DFT results

compound  space group  method  cell volume (Z = 4) [Å³]  volume per atom [Å³]
ErCo9Ge2 (erbium cobalt germanide)  I41/amd  DFT-PBE  605.8  12.62